Simulation summary

Sn$_3$SSe$_2$ in I4/mmm, No. 139
functional: PBEsol
unit cell volume: 305.8 Å³
number of formula units Z: 2